First-principles data

hexagonal WSSe (P-6m2, #187) / DFT (LDA) / unit-cell volume 110.1 Å³ / number of formula units Z 2
hexagonal MnRhB (manganese rhodium boride) (P-62m, #189) / DFT-r2SCAN / volume of the conventional unit cell (Z = 3) 100.2 Å³ / volume per atom 11.13 Å³